Calculated properties

compound  symmetry  case  functional  remark  effective mass of electrons [m0]
LiB13C2  Imma, #74  -  DFT-r2SCAN  -  0.93
C6H13N3O2S  P-1, #2  -  r²SCAN+rVV10  -  26.00
C7H8AgN5O3  P-1, #2  -  r²SCAN+rVV10  -  6.20
Rb2MgH2F2  I4/mmm  -  DFT-r2SCAN  -  0.50
LT-PtTiGe  -  +1.5% [110] uniaxial strain  DFT (LDA)  doubtful  0.51
Au2ZnF12  C2/c, #15  -  DFT-r2SCAN  -  4.80
CaSnN2  I-42d  -  DFT-r2SCAN  -  0.28
InCsS2  R-3m, #166  -  DFT-r2SCAN  -  0.24
AgNbO7Se2  Cmcm, #63  -  r²SCAN+rVV10  -  1.60
LaScCu2O2Te2  P4mm  -  DFT-HSE06  -  0.73
PuAgRb2Cl6  I4/m, #87  -  r²SCAN+rVV10  -  10.00
Np3Tl3GeS8  R-3m, #166  -  r²SCAN+rVV10  -  4.10
Au3F8  P21/c, #14  -  r²SCAN+rVV10  -  6.70
Ru2Tl4OCl10  I4/mmm, #139  -  r²SCAN+rVV10  -  17.00
TaBaKS4  P21/m, #11  -  r²SCAN+rVV10  -  1.30
CdCu2GeS2Te2  Fmm2, #42  -  DFT-HSE06  -  0.13
Al3In3As4P2  Cm, #8  under 0.5 GPa  DFT-PBEsol  -  0.10
MgZnGeO4  Imma  -  DFT-r2SCAN  -  0.31
Sn3SrTe4  P4/mmm, #123  -  r²SCAN+rVV10  -  0.16
VYF6  Fm-3m, #225  -  r²SCAN+U  -  5.90
AgAlCl4  I-4  -  r²SCAN+rVV10  -  0.46
NbCuCs2Se4  Fddd, #70  -  r²SCAN+rVV10  -  2.30
NaDySeS  R3m  -  DFT-r2SCAN  -  0.53
AgAuBr2F3  P-1  -  DFT-r2SCAN  -  0.63
BiCaO3  C2/c, #15  -  DFT-r2SCAN  -  0.59
HfRhBi  F-43m  -  DFT-r2SCAN  -  0.15
ordered RbHg0.5Cd0.5Br3  C2/m, #12  -  r²SCAN+rVV10  -  0.37
InYO3  Pna21, #33  -  DFT-PBEsol  -  0.37
wurtzite BeS  -  -  DFT-r2SCAN  -  0.42
gamma-glycine (C2H5NO2)  P31  at 2 GPa  rVV10  -  2.20
CoCs3Cl5  I4/mcm, #140  -  r²SCAN+U+rVV10  -  17.00
ordered Cs1.5Li1.5P  R-3m, #166  -  DFT-PBEsol  -  0.22